First-principles data

r2SCAN+U predicts that RaCo2(AsO4)2 (No. 148) has a mean Bader charge (Ra) of 1.73 e, a mean Bader charge (Co) of 1.45 e, a mean Bader charge (As) of 2.77 e and a mean Bader charge (O) of -1.27 e.
r2SCAN+rVV10 gives Sb2PoSe2 (No. 160) a mean Bader charge (Sb) of 0.77 e, a mean Bader charge (Po) of -0.10 e and a mean Bader charge (Se) of -0.72 e.
DFT (r2SCAN) gives VO(AsO4) (vanadyl arsenate) (No. 14) a mean Bader charge (V) of 2.33 e, a mean Bader charge (As) of 2.88 e and a mean Bader charge (O) of -1.04 e.
DFT (r2SCAN) predicts that Sc2Ir5GeB2 (P4/mbm) has a mean Bader charge (Sc) of 1.69 e, a mean Bader charge (Ir) of -0.78 e, a mean Bader charge (Ge) of 0.45 e and a mean Bader charge (B) of 0.03 e.
DFT (r2SCAN) gives Ni4PdAlP (P4/mmm) a mean Bader charge (Ni) of -0.11 e, a mean Bader charge (Pd) of -1.16 e, a mean Bader charge (Al) of 1.93 e and a mean Bader charge (P) of -0.34 e.
r2SCAN+rVV10 gives C18H18N2O2 (No. 2) a mean Bader charge (C) of 0.18 e, a mean Bader charge (H) of 0.11 e, a mean Bader charge (O) of -1.25 e and a mean Bader charge (N) of -1.32 e.
r2SCAN+U predicts that Ag5Cr2F12 (No. 12) has a mean Bader charge (Ag) of 0.90 e, a mean Bader charge (Cr) of 2.04 e and a mean Bader charge (F) of -0.71 e.
DFT (r2SCAN) predicts that YSc2NiCu2Al3 (No. 38) has a mean Bader charge (Y) of 1.57 e, a mean Bader charge (Sc) of 1.53 e, a mean Bader charge (Ni) of -2.99 e, a mean Bader charge (Cu) of -1.86 e and a mean Bader charge (Al) of 0.69 e.
DFT (r2SCAN) gives Pt2B (No. 58) a mean Bader charge (Pt) of -0.21 e and a mean Bader charge (B) of 0.42 e.
DFT (r2SCAN) predicts that Ga3Bi (No. 194) has a mean Bader charge (Ga) of 0.02 e and a mean Bader charge (Bi) of -0.07 e.
DFT (r2SCAN) predicts that Mg8Ir2Ag (C2/m) has a mean Bader charge (Mg) of 1.46 e, a mean Bader charge (Ir) of -4.42 e and a mean Bader charge (Ag) of -2.88 e.
DFT (r2SCAN) predicts that ScNi7 (No. 187) has a mean Bader charge (Sc) of 1.47 e and a mean Bader charge (Ni) of -0.21 e.